PBEsol predicts that LaBiO$_2$S (No. 156) has a lowest optical phonon frequency at Γ (imaginary shown as negative) of 76.85 cm-1, a ⟨ε$_∞$⟩ of 7.380, a directionally averaged lattice thermal conductivity κ$_L$ at room temperature of 2.834 W/(m·K), a κ$_L$ perpendicular to c at room temperature of 2.993 W/(m·K), a c-axis phonon thermal conductivity κ$_{ph}$ at room temperature of 2.515 W/(m·K) and a lattice thermal conductivity (κ$_{xx}$ + κ$_{yy}$ + κ$_{zz}$)/3 at room temperature with one isotope per element of 2.835 W/(m·K).